Simulation summary

Formula	Space group	Theory	Result
Y₆Bi₁₇MoO₃₆	P1	r²SCAN	volume of the conventional unit cell (Z = 1) 1035 Å³
Cu₂SnCl₆	R-3	r2SCAN+D3(BJ)	volume of the unit cell (hexagonal axes, Z = 3) 610.4 Å³; volume per atom 22.61 Å³